Rb2NaUI6 (space group P2_1/c, #14) by r2SCAN+U => fully spin-polarised energy range at the top of the valence band 1.59 eV, conduction band edge splitting ΔEc between spin channels 0.59 eV
CrIrBr6 (space group C2, #5) by r2SCAN+U+rVV10 => fully spin-polarised energy range at the top of the valence band 0.03 eV, conduction band edge splitting ΔEc between spin channels 0.77 eV
RhGeF6 (space group P-1) by DFT (r2SCAN) => fully spin-polarised energy range at the top of the valence band 0.12 eV, conduction band edge splitting ΔEc between spin channels 0.54 eV
K3Bi2PuSe6 (space group C2/m, #12) by r2SCAN+rVV10 => fully spin-polarised energy range at the top of the valence band 0.92 eV, conduction band edge splitting ΔEc between spin channels 0.44 eV